Simulation summary

Compound & Space group & Functional & Result \\
\hline
Sc4VRu5 & P4/mmm & r²SCAN & Sc-3d N(EF) per eV per Sc atom 0.34; V-3d N(EF) per eV per V atom 0.49; Ru-4d N(EF) per eV per Ru atom 0.40 \\
Y3Ag2Al7 & R-3m & r²SCAN & Y-4d N(EF) per eV per Y atom 0.76; Ag-4d N(EF) per eV per Ag atom 0.037; Al-3p N(EF) per eV per Al atom 0.20 \\
Ni2PdTe3 & P21/m & r²SCAN+rVV10 & Ni-3d N(EF) per eV per Ni atom 0.74; Pd-4d N(EF) per eV per Pd atom 0.35; Te-5s N(EF) per eV per Te atom 0.017; Te-5p N(EF) per eV per Te atom 0.58 \\
Sc3Cu2 & P4/mbm & r²SCAN & Sc-3d N(EF) per eV per Sc atom 1.18; Cu-3d N(EF) per eV per Cu atom 0.078 \\